According to PBE, alpha-titanium (at 5 GPa) (remark: without LO-TO splitting) has a highest-frequency Γ mode without LO–TO splitting of 210 cm-1.

According to PBEsol, NiRuHfSi₂ (I4̄m2) (remark: without LO-TO splitting) has a highest-frequency Γ mode without LO–TO splitting of 547 cm-1.